{"formula": "OsSe2Br12", "sg": "C2/m", "xc": "optB88-vdW", "remark": "doubtful: it includes the strain energy of another functional's geometry", "energy of formation [eV per atom]": -0.43}
{"formula": "Cu4Zn4Ga", "sg": "I4/mmm", "xc": "DFT-r2SCAN", "volume [Å³ per atom]": 12.8}
{"formula": "SnS2 (stannic sulfide)", "sg": "No. 166", "xc": "HSE06+D3", "theoretical band gap [eV]": 1.82, "lab value": "SnS2 (P-3m1): band gap 2.2 eV (298 K, direct)"}
{"formula": "Ti6PdSn2", "sg": "No. 189", "xc": "DFT-r2SCAN", "plasma frequency [eV]": 2.01, "rms Fermi velocity [×10⁵ m/s]": 2.02, "resistivity times mean free path [×10⁻¹⁶ Ω m²]": 28.3, "lowest plasma frequency [eV]": 1.10, "highest plasma frequency [eV]": 3.11, "resistivity times mean free path along best axis [×10⁻¹⁶ Ω m²]": 12.8}
{"formula": "Ba2PF", "sg": "P3m1", "xc": "r2SCAN+rVV10", "bulk over shear modulus": 2.84, "longitudinal sound speed [km/s]": 3.29, "transverse sound speed [km/s]": 1.61, "mean sound speed [km/s]": 1.81, "Debye temperature [K]": 169, "minimum lattice thermal conductivity [W/(m K)]": 0.36}
{"formula": "amorphous GeTeSe (atomic ratio Ge:Te:Se = 29:6:65)", "xc": "r2SCAN with HSE06's shift", "remark": "a learned potential made the glass; this method failed a lab check: Tauc gap, between like materials", "theoretical Tauc gap [eV]": 1.423}
{"formula": "Ca2SnS4", "sg": "No. 55", "xc": "DFT-HSE06", "energy of formation [eV per atom]": -1.50}
{"formula": "β-cristobalite-type GeO2", "sg": "I-42d", "case": "(110) surface, 5.4 Å film", "xc": "PBE0@PBE", "theoretical smallest direct gap [eV]": 5.085, "lab value": "bulk GeO2 (rutile, P42/mnm): band gap 4.68 eV"}
{"formula": "AgTiF6", "sg": "No. 2", "xc": "DFT-r2SCAN", "net moment [μB per atom]": 0.00}
{"formula": "Cu2ScIn5P4S4", "sg": "No. 121", "xc": "MACE-MPA-0 (machine-learned potential)", "lowest optical phonon at the zone centre (negative if imaginary) [cm⁻¹]": 50.36}
{"formula": "hexagonal niobium diboride", "case": "(10-11)-oriented surface, top layer B, then Nb", "xc": "DFT-r2SCAN", "tensile surface stress averaged over directions [N/m]": 4.6}
{"formula": "Ca3Pd7Ga2", "sg": "R-3m", "xc": "DFT-r2SCAN", "states at the Fermi level [per eV per atom]": 0.33}